DFT results

Sr2Pd3AuAs4 (space group P-4m2, #115) by DFT (r2SCAN) (remark: metallic, and in good metals electrons carry most of the heat) => bulk modulus divided by modulus of rigidity 3.05, longitudinal elastic wave velocity (vl) 4.06 km/s, S-wave velocity VS 1.94 km/s, mean sound velocity vm 2.18 km/s, Debye temperature (ΘD) 238 K, minimal lattice thermal conductivity (k_min) 0.59 W/(m K)
Ta2B (ditantalum boride) (space group I4/mcm, #140) by DFT (r2SCAN) (remark: metallic, and in good metals electrons carry most of the heat) => bulk modulus divided by modulus of rigidity 1.35, longitudinal elastic wave velocity (vl) 5.84 km/s, S-wave velocity VS 3.57 km/s, mean sound velocity vm 3.94 km/s, Debye temperature (ΘD) 492 K, minimal lattice thermal conductivity (k_min) 1.3 W/(m K) [measured: Debye temperature 328 K (calorimetric, traces of γ-TaB, low-temperature specific heat)]
Gd3Si2O6Cl5 (space group C2/m, #12) by DFT (r2SCAN) => bulk modulus divided by modulus of rigidity 1.89, longitudinal elastic wave velocity (vl) 4.72 km/s, S-wave velocity VS 2.62 km/s, mean sound velocity vm 2.92 km/s, Debye temperature (ΘD) 321 K, minimal lattice thermal conductivity (k_min) 0.75 W/(m K)
CaP2N4 (space group Cc, #9) by DFT (r2SCAN) => bulk modulus divided by modulus of rigidity 1.70, longitudinal elastic wave velocity (vl) 8.18 km/s, S-wave velocity VS 4.70 km/s, mean sound velocity vm 5.22 km/s, Debye temperature (ΘD) 686 K, minimal lattice thermal conductivity (k_min) 1.9 W/(m K)